Within r2SCAN, half-Heusler IrZrAs is found to have a formation energy of -1.06 eV/atom.

Within r2SCAN, GaZnRhBa (R3m, #160) is found to have a quadrupole coupling size (Ga) of 54.9 MHz and a highest NQR line (Ga) of 27.5 MHz.

CrF$_5$ (Pnma, #62) was studied in r²SCAN+U+rVV10, where its mean Bader basin volume (Cr) equals 5.9 Å³ and its mean Bader basin volume (F) equals 14.7 Å³.

Within HSE06, AlCsH$_4$ (F$\bar{4}$3m, #216) is found to have a lowest optical phonon at the zone centre (negative if imaginary) of -104.7 cm⁻¹.

Within HSE06, the (11$\bar{2}$0) CoAgF$_3$ surface (R$\bar{3}$c, #167) (terminated by 2 F over F, from the bulk band edges) is found to have a surface ionization energy of 7.03 eV.

the (100) B1 ScN surface (terminated by ScN over ScN, from the bulk band edges) was studied in HSE06, where its surface electron affinity equals 3.18 eV.

Within r²SCAN + spin-orbit coupling, holes in GaAl7N8 (Cm) is found to have a Seebeck coefficient at 300 K (doping 1e+18 per cm³) of 551 μV/K, a Seebeck coefficient at 300 K (doping 1e+19 per cm³) of 354 μV/K, a Seebeck coefficient at 300 K (doping 1e+20 per cm³) of 170 μV/K and a Seebeck coefficient at 300 K (doping 1e+21 per cm³) of 77 μV/K.

ZrHf$_2$S$_6$ (P$\bar{3}$1m, #162) was studied in r²SCAN+rVV10 (remark: doubtful: it includes the strain energy of another functional's geometry), where its energy of mixing from HfS2 and ZrS2 in the P-3m1 structure equals 0.693 meV/atom.

CdCa$_2$Se$_3$ (Immm, #71) was studied in SevenNet-l3i5 (machine-learned potential), where its lowest optical phonon at the zone centre (negative if imaginary) equals -58.93 cm⁻¹.

Within r²SCAN+U, VTa$_2$Zn$_2$O$_8$ (C2/c, #15) is found to have an electron mass (at 36° from the normal to the ab plane) of 2.3 m_e, an electron mass (along b) of 4.0 m_e and an electron mass (at 20° from [10−1]) of 4.2 m_e.

Within r2SCAN, TaRu$_3$Ca$_2$Ba$_6$O$_{18}$ (Cm, #8) is found to have a nearest neighbours (Ru–O) of 1.88 Å, a nearest neighbours (Ta–O) of 1.89 Å, a nearest neighbours (Ca–O) of 2.24 Å and a nearest neighbours (Ba–O) of 2.71 Å.

Hf4NiGaN2 (P-6m2) was studied in PET-OMat-S (machine-learned potential), where its shear modulus (Hill average) equals 85.71 GPa, its Young's modulus (Hill average) equals 218.8 GPa, its elastic constant C11 equals 270.8 GPa, its elastic constant C12 equals 105.0 GPa, its elastic constant C13 equals 112.5 GPa and its elastic constant C33 equals 264.5 GPa.